Computed values

C2H6BaN8O4 (C2/c) was studied in r2SCAN and r2SCAN+rVV10, where its highest polar longitudinal frequency equals 3576 cm-1.
Within r2SCAN and HSE06, AgS2O7 (P-1) is found to have a highest polar longitudinal frequency of 1350 cm-1.
Within DFT-r2SCAN, CaB5O7F3 (Cmc21) is found to have a highest polar longitudinal frequency of 1500 cm-1.
ordered ZnTe0.25Se0.75 (R3m) was studied in r2SCAN and r2SCAN+rVV10, where its highest polar longitudinal frequency equals 246 cm-1.
Ni2O(BO3) (Pnma) was studied in r2SCAN+U and HSE06, where its highest polar longitudinal frequency equals 1383 cm-1.
Within DFT-r2SCAN, CsTaP2O8 (C2/m) is found to have a highest polar longitudinal frequency of 1290 cm-1.
CoLa4LiO8 (Cmmm) was studied in r2SCAN+U and HSE06, where its highest polar longitudinal frequency equals 724 cm-1.
Within DFT-r2SCAN, monoclinic Bi2O3 is found to have a highest polar longitudinal frequency of 568 cm-1.